Crystal & Space group & Case & Method & Remark & Result \\
\hline
tetragonal AgUF$_6$ & P4$_2$/mcm, no. 132 & - & r2SCAN+U & - & crystallographic density D$_x$ 5.98 g/cm3; decomposition energy (negative if stable) -55 meV/atom \\
glassy Si$_{0.79}$Mg$_{0.21}$O$_x$N$_y$ (N/(N+O) = 0.08) & - & - & a learned potential & - & dens. 2.426 g/cm3; number density (ρ$_N$) 72.861 atoms/nm³; mean cation coordination number 4.119 \\
amorphous Al70Si30 oxynitride with 17% N & - & - & r2SCAN+rVV10 & a learned potential made the glass & dens. 2.972 g/cm3; modulus of elasticity in tension 145.296 GPa; mean cation coordination number 4.350; average bond length 1.781 Å; energy of formation ΔE$_f$ -2.752 eV/atom \\
Hf2AsO2 & I4/mmm & - & r²SCAN & - & crystallographic density D$_x$ 10.89 g/cm3; decomposition energy (negative if stable) 149 meV/atom; E$_{coh}$ 6.85 eV/atom; DOS at E$_F$ 0.10 per eV per atom \\
monoclinic CaLaTaO$_4$F$_2$ & C2/c, no. 15 & - & r²SCAN & - & crystallographic density D$_x$ 5.89 g/cm3; E$_{coh}$ 6.72 eV/atom \\
orthorhombic MnPd$_2$ & Cmmm, no. 65 & - & r²SCAN & - & crystallographic density D$_x$ 9.99 g/cm3; decomposition energy (negative if stable) 20 meV/atom; E$_{coh}$ 4.24 eV/atom; DOS at E$_F$ 0.33 per eV per atom \\
melt-quenched amorphous Al$_8$Co$_{14}$Si$_{18}$W$_{60}$ & - & - & r²SCAN & a learned potential made the glass & dens. 14.319 g/cm3; ⟨CN⟩ 12.483; average bond length 2.757 Å; energy of formation ΔE$_f$ 0.126 eV/atom \\
orthorhombic AgLa3N & Pnma & - & r²SCAN & - & crystallographic density D$_x$ 6.84 g/cm3; decomposition energy (negative if stable) -23 meV/atom; E$_{coh}$ 4.65 eV/atom; DOS at E$_F$ 0.63 per eV per atom \\
rhombohedral Cs$_2$Rb$_2$HgSb$_2$ & R$\bar{3}$m, no. 166 & - & GGA-PBEsol & - & crystallographic density D$_x$ 4.125 g/cm3; ⟨d$_{NN}$⟩ 3.307 Å; cell length a 6.268 Å; cell parameter along the c axis 31.27 Å; mean distance d$_{avg}$ of the 12 nearest atoms from the Rb site 4.198 Å \\
tetragonal MgNi$_5$As$_4$ & P4$_1$, no. 76 & - & r2SCAN+rVV10 & - & crystallographic density D$_x$ 7.24 g/cm3; decomposition energy (negative if stable) 130 meV/atom; E$_{coh}$ 4.12 eV/atom; DOS at E$_F$ 0.41 per eV per atom \\
orthorhombic MoFeO3 & Pnma & - & r2SCAN+U & - & crystallographic density D$_x$ 5.44 g/cm3; decomposition energy (negative if stable) 25 meV/atom \\
amorphous Si51B36Al13 oxide & - & - & r2SCAN+rVV10 & a learned potential made the glass; the cells have voids & mass density ρ$_m$ 2.21 g/cm3 \\
LaIn3 & Pm-3m & - & r²SCAN & - & crystallographic density D$_x$ 7.41 g/cm3; decomposition energy (negative if stable) 10 meV/atom; E$_{coh}$ 3.37 eV/atom; DOS at E$_F$ 0.58 per eV per atom \\
tetragonal Pt$_2$MgGa & P4/mmm, no. 123 & - & r²SCAN & - & crystallographic density D$_x$ 13.28 g/cm3; ⟨d$_{NN}$⟩ 2.684 Å; cell length a 2.907 Å; cell parameter along the c axis 7.163 Å; mean distance d$_{avg}$ of the 12 nearest atoms from the Mg site 2.847 Å \\
TaSi & Pnma & - & r²SCAN & - & crystallographic density D$_x$ 11.46 g/cm3; decomposition energy (negative if stable) 151 meV/atom; E$_{coh}$ 6.70 eV/atom; DOS at E$_F$ 0.47 per eV per atom \\
monoclinic Fe$_2$SBr$_2$ & Pc, no. 7 & - & r2SCAN+rVV10 & - & crystallographic density D$_x$ 4.50 g/cm3; decomposition energy (negative if stable) 123 meV/atom; E$_{coh}$ 3.69 eV/atom \\
monoclinic Bi$_2$MgTe$_4$ & C2/m, no. 12 & - & r2SCAN+rVV10 & - & crystallographic density D$_x$ 6.85 g/cm3; decomposition energy (negative if stable) 24 meV/atom; E$_{coh}$ 2.88 eV/atom \\
La2Zn3 & P-3m1 & - & r²SCAN & - & crystallographic density D$_x$ 6.735 g/cm3; ⟨d$_{NN}$⟩ 2.796 Å; cell length a 4.400 Å; cell parameter along the c axis 6.969 Å; mean distance d$_{avg}$ of the 7 nearest atoms from the La site 3.187 Å \\
tetragonal ZrSe$_4$ & P4/nbm, no. 125 & - & r2SCAN+rVV10 & - & crystallographic density D$_x$ 5.65 g/cm3; decomposition energy (negative if stable) 74 meV/atom; E$_{coh}$ 4.28 eV/atom \\
Co2Nb2O7 & C2/m & - & r2SCAN+U & - & crystallographic density D$_x$ 4.69 g/cm3 \\
monoclinic Ba$_3$Mo$_2$O$_8$ & C2/c, no. 15 & - & r2SCAN+U & - & crystallographic density D$_x$ 5.50 g/cm3; decomposition energy (negative if stable) 71 meV/atom \\
tetragonal TiV$_3$W$_8$ & P$\bar{4}$m2, no. 115 & - & r²SCAN & - & crystallographic density D$_x$ 13.79 g/cm3; ⟨d$_{NN}$⟩ 2.750 Å; cell length a 5.217 Å; cell parameter along the c axis 7.395 Å; mean distance d$_{avg}$ of the 6 nearest atoms from the W site 2.610 Å \\
orthorhombic Mg$_2$IrO$_4$ & Imma, no. 74 & spin polarisation off & r²SCAN & - & crystallographic density D$_x$ 6.59 g/cm3; E$_{coh}$ 5.14 eV/atom; DOS at E$_F$ 0.65 per eV per atom \\
monoclinic MgV$_3$O$_9$ & C2/c, no. 15 & - & r2SCAN+U & - & crystallographic density D$_x$ 2.58 g/cm3; decomposition energy (negative if stable) 125 meV/atom \\